Simulation summary

r²SCAN predicts that Zr3NbSb (space group #12) has a colour CIELAB (L*) of 81, a colour CIELAB (a*) of -2, a colour CIELAB (b*) of 3 and a colour CIELAB (C*) of 4. r2SCAN+rVV10 predicts that Ba2RhIrSi2 (space group #115) has an elastic constant (C11) of 128 GPa, an elastic constant (C12) of 39.7 GPa, an elastic constant (C13) of 14.1 GPa, an elastic constant (C33) of 29.3 GPa, an elastic constant (C44) of 8.9 GPa and an elastic constant (C66) of 69.0 GPa. r2SCAN+rVV10 with HSE06 band edges gives Fm-3m Ag(111) on Pnma ThS2(001), fit 2 (remark: this method failed a lab check: a barrier's change between two metals on one substrate) an electron barrier of 0.121 eV and a hole barrier of 1.53 eV. r²SCAN gives NiSi3P4 (space group #121) (remark: without LO-TO splitting) a highest zone-center phonon frequency of 507 cm⁻¹. r²SCAN gives Sr2Sn3O8 (space group #12) (at 300 K) a frequency below which heat is carried in 100 nm grains (50%) of 74 cm-1 and a frequency below which heat is carried in 100 nm grains (90%) of 188 cm-1. SevenNet-0 (machine-learned potential) predicts that Hf3CoNi2Si3 (space group P3m1) (+4.5% uniaxial strain along [0001], other dimensions held) has an energy relative to the unstrained cell of 16.93 meV/atom and a uniaxial stress, positive in tension of 6.940 GPa. r2SCAN+rVV10 predicts that the SrSiO3 (10-1) (C2/c)/HfS2 (0001) (P-3m1) interface has a work of separation of 0.38 J/m², a shortest distance across of 2.05 Å and an interface dipole of -0.75 eV. HSE06+SOC predicts that La2HfN2Se2 (space group I4/mmm) has a undoped Seebeck coefficient with scattering by density of states (900 K) of 8 μV/K. r2SCAN+rVV10 with HSE06 band edges gives a Nb3Te (110) (Pm-3n)/SrAl4O7 (001) (C2/c) Schottky contact (remark: this method failed a lab check: a barrier's change between two metals on one substrate) an electron barrier of 1.34 eV and a hole barrier of 4.25 eV. r2SCAN+rVV10 predicts that Ge2SbS3 (space group P21/m) (at 600 K) has a frequency below which heat is carried (50%) of 49 cm-1 and a frequency below which heat is carried (90%) of 126 cm-1. r²SCAN gives RuAl6 (space group #63) a formation energy of -0.3 eV per atom. HSE06+SOC gives conduction-band electrons in orthorhombic As2O5 a Seebeck coefficient at 600 K (doping 1e+18 per cm³) of -466 μV/K, a Seebeck coefficient at 600 K (doping 1e+19 per cm³) of -271 μV/K and a Seebeck coefficient at 600 K (doping 1e+20 per cm³) of -105 μV/K. r²SCAN predicts that V4RuIr5 (space group P4/mmm) has a nearest neighbours (V–Ir) of 2.65 Å and a nearest neighbours (Ru–Ir) of 2.70 Å. r²SCAN predicts that a-Ge0.28Sb0.19Te0.26Se0.27 (remark: a learned potential made the glass) has a static dielectric constant of 28.842. r²SCAN gives CoSn2 (space group I4/mcm) a resistivity times mean free path along worst axis of 22.3 ×10⁻¹⁶ Ω m². MACE-MPA-0+D3(BJ) (machine-learned potential) predicts that Sr4PBiO (space group #107) has an elastic constant C44 of 21.02 GPa, a Poisson's ratio (Hill average) of 0.256, a longitudinal speed of sound in a polycrystal of 3.933 km/s, a transverse speed of sound in a polycrystal of 2.251 km/s and an elastic Debye temperature of 243.1 K. HSE06+SOC gives p-type transport in β-GeTe a Seebeck coefficient at 300 K (doping 1e+18 per cm³) of 296 μV/K, a Seebeck coefficient at 300 K (doping 1e+19 per cm³) of 177 μV/K, a Seebeck coefficient at 300 K (doping 1e+20 per cm³) of 118 μV/K and a Seebeck coefficient at 300 K (doping 1e+21 per cm³) of 38 μV/K. optPBE-vdW gives Mg5Y (space group P4/mmm) a reflectance at 589 nm of 75.50 %, a refractive index at 589 nm of 2.114, an extinction coefficient at 589 nm of 4.981, a refractive index at 193 nm of 0.308 and an extinction coefficient at 193 nm of 1.411. r2SCAN+U gives Bi11Co2O20 (space group #1) an elastic constant (C11) of 80.1 GPa, an elastic constant (C12) of 31.8 GPa, an elastic constant (C13) of 26.0 GPa, an elastic constant (C22) of 88.6 GPa, an elastic constant (C23) of 22.7 GPa and an elastic constant (C33) of 85.0 GPa. r2SCAN+U gives ErMnO3 (space group #62) a vibrational free energy (50 K) of 63 meV/atom, a vibrational free energy (100 K) of 61 meV/atom, a vibrational free energy (200 K) of 52 meV/atom, a vibrational free energy (298 K) of 35 meV/atom, a vibrational free energy (600 K) of -53 meV/atom and a vibrational free energy (1000 K) of -226 meV/atom. r²SCAN gives a (001)-oriented surface of Nb4RhPt3 (space group #12) (top layer a half-occupied layer of Pt, then Nb, Pt, Nb and Rh) an outer atoms move out from slab middle (Pt) of -0.18 Å. r2SCAN with HSE06 band edges gives a vacancy on the titanium sublattice (V_Ti) in Ba3SrTi4O12 (space group #107) (in the growth that favours it most) (remark: further charges may be stable; By its imaginary polar vibration the perfect crystal would distort at 0 K, and these numbers are for the undistorted form) a formation energy with Fermi level in mid gap of 1.92 eV. r²SCAN predicts that CeCrS3 (space group #62) has a nearest neighbours (Cr–S) of 2.38 Å and a nearest neighbours (Ce–S) of 2.94 Å. HSE06+SOC predicts that conduction-band electrons in Sr6GaN5 (space group #193) has a Seebeck coefficient at 600 K (doping 1e+18 per cm³) of -448 μV/K, a Seebeck coefficient at 600 K (doping 1e+19 per cm³) of -254 μV/K and a Seebeck coefficient at 600 K (doping 1e+20 per cm³) of -99 μV/K. r2SCAN+rVV10 gives Pt2Te3 (space group #166) a plasma frequency of 3.59 eV, a rms Fermi velocity of 6.78 ×10⁵ m/s, a resistivity times mean free path of 27.0 ×10⁻¹⁶ Ω m², a lowest plasma frequency of 2.31 eV, a highest plasma frequency of 4.08 eV and a resistivity times mean free path along best axis of 21.0 ×10⁻¹⁶ Ω m². r2SCAN with HSE06 band edges predicts that a vacancy on the molybdenum sublattice (V_Mo) in Ag6Mo10O33 (space group #2) (site 2i at 0.18 -0.0 0.68) (remark: further charges may be stable) has a unpaired electrons (charge 0) of 0.00, a unpaired electrons (charge -1) of 1, a unpaired electrons (charge -2) of 2, a unpaired electrons (charge -3) of 1, a unpaired electrons (charge -4) of 0.00 and a unpaired electrons (charge -6) of 0.00. r²SCAN gives a (100)-oriented surface of Al2SnTe (space group #122) a surface energy of 0.6 J/m². r²SCAN gives NaTcF6 (space group #148) a net magnetic moment of 0.2 μB per atom. HSE predicts that KPdPS4 (space group #136) has a calculated least direct gap of 2.64 eV and a calculated band gap with spin-orbit coupling of 2.63 eV. r²SCAN gives Na2YSbO4 (space group #10) (remark: without LO-TO splitting) a highest zone-center phonon frequency of 485 cm⁻¹. r²SCAN predicts that Sc6ZnTe2 (space group #189) has an elastic constant (C11) of 141 GPa, an elastic constant (C12) of 51.5 GPa, an elastic constant (C13) of 45.4 GPa, an elastic constant (C33) of 105 GPa and an elastic constant (C44) of 59.8 GPa. r2SCAN+rVV10 predicts that Zr5P2Te4 (space group #166) has a states at Fermi level with spin-orbit coupling of 0.27 per eV per atom.